DFT results

According to HSE06 hybrid DFT, a Be_Ga-Fe_Ga pair in beta-Ga2O3 has a pairing energy (Fermi level at the host's own trapped hole's level, > 0 is attractive) of 0.06 eV, a pairing energy (EF at midgap, > 0 is attractive) of 0.06 eV, a pairing energy (EF at the CBM, > 0 is attractive) of -0.30 eV and a pairing energy (neutral defects, > 0 is attractive) of 0.17 eV.
According to PBE0, Al on Sn's site next to Zn on Sn's site in rutile SnO2 [P42/mnm] (remark: the host may rearrange around Al_Sn–Zn_Sn(0)) has a pairing energy (Al_Sn (q = 0) + Zn_Sn (q = 0) ⇌ (Al_Sn-Zn_Sn) (q = 0), > 0 is attractive) of 1.24 eV.
At the r2SCAN meta-GGA level, a Va_In-Va_O pair in c-In2O3 (remark: the host may rearrange around v_In–v_O(+2)) shows a pairing energy (Va_In (q = 0) + Va_O (q = +2) ⇌ (Va_In-Va_O) (q = +2), > 0 is attractive) of 1.38 eV.
At the HSE06 hybrid DFT level, Si on Sb's site next to a vacancy of Sb in zinc-blende GaSb [F-43m] (remark: Si_Sb–v_Sb can rearrange into a lower defect; v_Sb can rearrange into a lower defect) shows a pairing energy (EF at the VBM, > 0 is attractive) of 0.51 eV, a pairing energy (EF at midgap, > 0 is attractive) of 0.33 eV and a pairing energy (neutral defects, > 0 is attractive) of 0.84 eV.
At the HSE06 hybrid DFT level, Cl on O's site next to Zn on Al's site in alpha-Al2O3 [R-3c] shows a pairing energy (Cl_O (q = +1) + Zn_Al (q = +1) ⇌ (Cl_O-Zn_Al) (q = +2), > 0 is attractive) of 0.76 eV, a pairing energy (Cl_O (q = +1) + Zn_Al (q = 0) ⇌ (Cl_O-Zn_Al) (q = +1), > 0 is attractive) of 0.79 eV and a pairing energy (Cl_O (q = +1) + Zn_Al (q = -1) ⇌ (Cl_O-Zn_Al) (q = 0), > 0 is attractive) of 1.01 eV.
According to HSE06 hybrid DFT, a F_O-Ta_Hf pair in HfZrO4 [Pc] (an ordered alloy) (remark: some electrons of Ta_Hf(-3) may be the host's own) has a pairing energy (F_O (q = +1) + Ta_Hf (q = -3) ⇌ (F_O-Ta_Hf) (q = -2), > 0 is attractive) of 0.66 eV.
According to r2SCAN meta-GGA, an Al_Ge-P_Ge pair in diamond-cubic Ge has a pairing energy (Al_Ge (q = -1) + P_Ge (q = +1) ⇌ (Al_Ge-P_Ge) (q = 0), > 0 is attractive) of 0.66 eV.
At the HSE06 hybrid DFT level, C on N's site next to O on N's site in wurtzite AlN [P63mc] (remark: C_N(+5) may not be converged) shows a pairing energy (EF at the VBM, > 0 is attractive) of -1.31 eV.
At the r2SCAN meta-GGA level, a F_N-Li_Ga pair in wurtzite GaN shows a pairing energy (F_N (q = +2) + Li_Ga (q = -1) ⇌ (F_N-Li_Ga) (q = +1), > 0 is attractive) of 2.06 eV and a pairing energy (F_N (q = +2) + Li_Ga (q = -2) ⇌ (F_N-Li_Ga) (q = 0), > 0 is attractive) of 2.82 eV.
According to PBE0, Si on Al's site next to a vacancy of La in rhombohedral LaAlO3 [R-3c] (remark: the host may rearrange around Si_Al–v_La(+1)) has a pairing energy (Si_Al (q = +1) + Va_La (q = 0) ⇌ (Si_Al-Va_La) (q = +1), > 0 is attractive) of 0.12 eV.
At the HSE06 hybrid DFT level, an Y_La-O_i pair in A-type La2O3 (remark: a level of Y_La(-1) may be missing) shows a pairing energy (EF at the CBM, > 0 is attractive) of 0.03 eV.
At the HSE06 hybrid DFT level, As on C's site next to interstitial H in C [Fd-3m] (remark: As_C–H_i(+2) is lower with its parts further apart) shows a pairing energy (EF at the VBM, > 0 is attractive) of -1.16 eV.